Computed values

r²SCAN predicts that orthorhombic copper aluminum silicide (Cu5Al2Si) (Pbam) has a formation energy of -0.12 eV/atom.